Simulation summary

PBEsol run on Fe6PtNi (No. 123) finished: unit cell volume = 94.43 Å³, number of atoms in the cell = 8
r²SCAN+rVV10 run on BaYThSnNS (No. 129) finished: unit cell volume = 324.6 Å³, number of formula units Z = 2, volume per atom = 27.05 Å³
r2SCAN run on In2Ga2GeO5N2 (No. 186) finished: unit cell volume = 274.6 Å³, number of atoms in the cell = 24, volume per atom = 11.44 Å³
MACE-MPA-0 (machine-learned potential) run on B20 CoGe finished: unit cell volume (8 atoms) = 99.11 Å³